DFT results

When Zn$_{3}$Ca$_{2}$BaSi$_{3}$ [P$\bar{6}$m2] is calculated with r2SCAN meta-GGA, the calculated energy band gap is 0.00 eV.
We ran vdW-DF3-opt2 on W$_{2}$LiN$_{4}$H$_{3}$ [Pm] and found that its E$_{form}$ is -0.62 eV per atom.
We ran DFT-LDA on a 2D sheet of BiSnSbTe$_{4}$ [R3m] (1L) and found that its cleaving energy is 0.30 J/m².
When CsLuS2 [P63/mmc] is calculated with r2SCAN+rVV10, the E$_{form}$ is -2.12 eV per atom.
When BeH$_{3}$PO$_{3}$ [I2$_{1}$2$_{1}$2$_{1}$] is calculated with DFT (PBE), the D$_{calc}$ is 1.31 g/cm^3, the E$_{hull}$ (compound itself excluded from the hull) is 65 meV atom⁻¹ and the cohesion energy is 4.34 eV per atom.
We ran PBEsol+DMFT at 600 K, paramagnetic on Mn$_{2}$O$_{3}$ [C2/c] (double counting: following, kelvin: 600) and found that its paramagnetic DFT+DMFT gap is 1.2 eV, its DMFT long-time local moment along one axis in the paramagnetic state, maximum over sites is 3.9 Bohr magnetons and its largest unscreened (instantaneous) local moment along one axis within DMFT is 3.97 Bohr magnetons. Measurements on Mn2O3 (ζ, perovskite, P-1) find a band gap of 0.45 eV (direct).
We ran r2SCAN meta-GGA on MoCrLiCl$_{7}$ [Pc] and found that its net magnetic moment μ is 0.30 Bohr magnetons per atom.
When Zr2Mo2CN [I-4m2] is calculated with MACE-MPA-0 (machine-learned potential), the E$_{form}$ is -0.47 eV per atom.
We ran r2SCAN meta-GGA on Ti2Os4GaAs [P4/mmm] and found that its net magnetic moment μ is 0.00 Bohr magnetons per atom.
When RuGdCa$_{2}$O$_{6}$ [C2/m] is calculated with r2SCAN meta-GGA, the maximum magnetic moment on an individual atom is 6.81 Bohr magnetons, the magnetic polarization J is 0.00 T and the ferromagnetic stabilization energy relative to the lowest competing magnetic order is -32 meV per magnetic atom.
We ran r2SCAN meta-GGA on TaWN$_{2}$ [P3m1] and found that its E$_{form}$ is -0.45 eV per atom.
When PtCu4Zn2 [Immm] is calculated with DFT (PBEsol), the D$_{calc}$ is 11.06 g/cm^3 and the density of states at the Fermi level is 0.28 per eV per atom.
When Bi [I4/mcm] is calculated with r2SCAN+rVV10, the D$_{calc}$ is 10.89 g/cm^3, the E$_{hull}$ (compound itself excluded from the hull) is 114 meV atom⁻¹, the cohesion energy is 2.43 eV per atom and the density of states at the Fermi level is 0.52 per eV per atom. In the lab, Bi (R-3m) shows a cohesive energy of 2.18 eV per atom (0 K). In the lab, Bi (rhombohedral, R-3m) shows a density of 9.8 g/cm³ (298 K).
When CuHCl2F [Pnma] is calculated with r2SCAN meta-GGA, the atomic volume is 18.1 Å3/atom.
We ran r2SCAN meta-GGA on La3TlH [Pm-3m] and found that its E$_{form}$ is -0.41 eV per atom.
When Al$_{2}$EuLa$_{2}$O$_{7}$ [I4/mmm] is calculated with r2SCAN meta-GGA, the D$_{calc}$ is 6.87 g/cm^3, the E$_{hull}$ (compound itself excluded from the hull) is 24 meV atom⁻¹, the cohesion energy is 6.59 eV per atom and the density of states at the Fermi level is 0.34 per eV per atom.
When NiCoTi$_{2}$ [Fm$\bar{3}$m] is calculated with r2SCAN meta-GGA, the D$_{calc}$ is 6.61 g/cm^3, the cohesion energy is 5.04 eV per atom and the density of states at the Fermi level is 0.792 per eV per atom.
We ran DFT (PBE) on Co$_{3}$MgB$_{2}$ [P6/mmm] and found that its net magnetic moment μ is 0.00 Bohr magnetons per atom.
We ran r2SCAN meta-GGA on Pb$_{7}$Ir$_{3}$ [Im$\bar{3}$m] and found that its D$_{calc}$ is 14.07 g/cm^3, its cohesion energy is 4.03 eV per atom and its density of states at the Fermi level is 0.475 per eV per atom.
We ran r2SCAN meta-GGA on RbSn [C2/c] and found that its D$_{calc}$ is 3.84 g/cm^3, its E$_{hull}$ (compound itself excluded from the hull) is -128 meV atom⁻¹ and its cohesion energy is 2.37 eV per atom.
We ran vdW-DF-C09 on InBPSb [R3m] and found that its elastic modulus C$_{13}$ is 34.87 GPa, its elastic modulus C$_{33}$ is 176.6 GPa, its elastic modulus C$_{44}$ is 35.06 GPa, its VRH Poisson's ratio is 0.249, its empirical-model Hv is 6.682 GPa and its polycrystalline P-wave velocity is 5.037 km s⁻¹.
When CsRb3NaAu5 [P4mm] is calculated with r2SCAN meta-GGA, the atomic volume is 32.4 Å3/atom.
When Rh$_{3}$Tc [R$\bar{3}$m] is calculated with r2SCAN meta-GGA, the atomic volume is 13.8 Å3/atom.
We ran HSE06 hybrid DFT on MgCs$_{2}$Br$_{4}$ [Pnma] and found that its calculated direct band gap is 5.48 eV.